Meep, on r2SCAN+rVV10 with the gap of HSE06 predicts that the mercury cadmium telluride HgCd₃Te₄ (space group I4̄2m, No. 121) has a wire-grid polarizer extinction ratio at 365 nm of 17.0 dB and a pass-axis transmittance of the wire grid at 365 nm of 71 %. r2SCAN meta-GGA gives the nickel palladium phosphide NiPd₅P (space group P4/mmm, No. 123) a theoretical electronic band gap of 0.00 eV. r2SCAN meta-GGA gives Pb2Cd3SeTe4 (space group Cm) a mean atomic volume of 37.3 Å^3/atom. r2SCAN+rVV10 gives In(NO3)3·5H2O (space group C2/c) a heat of formation of -0.88 eV/atom.